DFT (r2SCAN) run on SrAg2SiSe2S2 [C2] finished: silver electric field gradient (Vzz) = -11.6 ×10²¹ V/m², (Vxx − Vyy)/Vzz at the Ag site = 0.88, strontium electric field gradient (Vzz) = -3.44 ×10²¹ V/m², (Vxx − Vyy)/Vzz at the Sr site = 0.21, magnitude of the Sr quadrupole coupling constant = 25.3 MHz, frequency of the uppermost Sr NQR line = 4.21 MHz
DFT (r2SCAN) run on orthorhombic La3Cu2Zn intermetallic [Cmmm] finished: copper electric field gradient (Vzz) = -1.22 ×10²¹ V/m², (Vxx − Vyy)/Vzz at the Cu site = 0.05, magnitude of the Cu quadrupole coupling constant = 6.47 MHz, frequency of the uppermost Cu NQR line = 3.24 MHz, zinc electric field gradient (Vzz) = 1.03 ×10²¹ V/m², (Vxx − Vyy)/Vzz at the Zn site = 0.41